formula; symmetry; functional; ΔHf [eV per atom]
K₂MgCl₄; Fd3̄m; r²SCAN+rVV10; -2.21